Simulation summary

compound & space group & case & theory & remark & result \\
\hline
ZrHg & P4/mmm & - & DFT (r2SCAN) & - & shear modulus of elasticity 49 GPa; tensile modulus 129 GPa \\
Y2SnTe4 & C2/m & - & r2SCAN+rVV10 & - & per-axis rms displacement of Y atoms from equilibrium at 0 K 0.044 Å; per-axis rms displacement of Sn atoms from equilibrium at 0 K 0.048 Å; per-axis rms displacement of Te atoms from equilibrium at 0 K 0.041 Å \\
BaSrZnP2 & Cmc2_1 & - & r2SCAN and r2SCAN+rVV10 & signs depend on the cell's orientation & Pockels coefficient r33 2.00 pm/V; Pockels coefficient r23 -0.81 pm/V; Pockels coefficient r13 -0.69 pm/V; Pockels coefficient r51 -0.54 pm/V; Pockels coefficient r42 -0.12 pm/V \\
CaLa2Sc & R-3m & - & DFT (r2SCAN) & - & energy of cohesion 3.41 eV/atom; D_calc 4.27 g/cc \\
CaLu2SbN & P4/mmm & constrained to the CaLa2SbN lattice & DFT (LDA) & - & electronic density of states near the Fermi level (within about 0.2 eV) 0.932 states/eV per atom \\
Ca2Ni3PdP4 & P-4m2 & - & DFT (r2SCAN) & - & stiffness coefficient c11 182 GPa; stiffness coefficient c12 88.5 GPa; stiffness coefficient c13 95.0 GPa; stiffness coefficient c33 213 GPa; stiffness coefficient c44 64.0 GPa; stiffness coefficient c66 40.5 GPa \\
KCdTiCl6 & C2/c & - & hybrid DFT (HSE06) & - & max abs(m) in Ti atomic spheres 0.83 μ_B \\
Mg2Hf3 & P-3m1 & - & DFT-PBEsol & - & magnetic moment 0.00 μ_B/atom \\
WNi2Rh6 & C2/m & - & DFT (r2SCAN) & - & K_0 270 GPa \\
Ag2O3 & Fdd2 & at 300 kelvin & DFT (r2SCAN) & - & frequency below which phonons contribute 50% of κ_L 68 cm⁻¹; frequency below which phonons contribute 90% of κ_L 136 cm⁻¹ \\
Np3Rh4P4 & Immm & - & DFT (r2SCAN) & - & Np 6d orbital occupancy per atom 2.6; Np 5f orbital occupancy per atom 4.1; occupied Np 5f band centre relative to E_F -0.88 eV; Rh 4d orbital occupancy per atom 8.3; occupied Rh 4d band centre relative to E_F -2.94 eV; P 3p orbital occupancy per atom 3.4 \\
CrSn2V3(PO4)6 & P1 & - & r2SCAN+U & - & stiffness coefficient c45 -1.4 GPa; stiffness coefficient c46 2.2 GPa; stiffness coefficient c56 -7.7 GPa \\